First-principles data

r2SCAN+U gives SrLaNiTaO₆ (Cm) an effective density of valence states at 300 K of 4e+20 per cm³, a distance to the next valence band of its spin of 0.03 eV and a distance to the valence top of the other spin of 0.03 eV.
a fit to the RPA's screening (on r2SCAN's bands) predicts that magnesium carbodiimide (Cmcm) has an inverse range of the screening of 1.34 Å⁻¹.
r2SCAN+U+rVV10 predicts that InTiSn2Cl8 (P-1) has a nearest neighbours (Ti–Cl) of 2.36 Å, a nearest neighbours (Sn–Cl) of 2.54 Å and a nearest neighbours (In–Cl) of 3.03 Å.
DFT (r2SCAN) predicts that the (100) surface of Heusler Ni2HfAl (Fm-3m) (ending in half a plane of Ni over HfAl) has a surface energy of 2.51 J/m2.
WC predicts that SrZrIrAl (F4̄3m) has a volume of 19.1 Å³/atom.
r2SCAN+rVV10 predicts that amorphous Si77Y18B5 oxynitride with 43% N (remark: a learned potential made the glass; this method failed its lab check; its conductivities tend to be low) has a Allen-Feldman thermal conductivity at 300 K of 0.891 W/(m K) and a thermal diffusivity at 300 K of 0.456 mm²/s.
DFT (r2SCAN) predicts that Mg₃MoH₆ (R3̄) has a distance to the next valence band of 0.34 eV.
r2SCAN+rVV10 shifted to the HSE06 gap predicts that TlNpH₂F₈ (P1̄) has a refractive index at long wavelengths of 1.59, an electronic permittivity of 2.53, a refractive index at 589 nm of 1.61, a birefringence at long wavelengths of 0.082, a birefringence at 589 nm of 0.089 and a Abbe number of 44.
DFT (r2SCAN) gives Sc₄TiN₅ (I4/mmm) a formation energy of -2.12 eV/atom.
hybrid DFT (HSE06) gives the Ge_In–C_O complex in bixbyite indium sesquioxide (Ia3̄) (remark: the host may rearrange around C_O–Ge_In(+7); C_O–Ge_In(+7) may not be converged; the host may rearrange around C_O–Ge_In(+5); C_O–Ge_In(+5) may not be converged) a transition level above valence band (+7/+5) of 0.86 eV and a transition level below conduction band (+7/+5) of 1.74 eV.
DFT (r2SCAN) predicts that Sr₂Pd₄InGe₃ (P4̄m2) has an interband ε2 (0.5 eV) of 84, an interband ε2 (0.75 eV) of 49, an interband ε2 (1 eV) of 31, an interband ε2 (1.25 eV) of 23, an interband ε2 (1.5 eV) of 17 and an interband ε2 (2 eV) of 11.
r2SCAN+rVV10 gives Rb2PbCdCl6 (Fm-3m) a nearest neighbours (Cd–Cl) of 2.59 Å, a nearest neighbours (Pb–Cl) of 2.80 Å and a nearest neighbours (Rb–Cl) of 3.81 Å.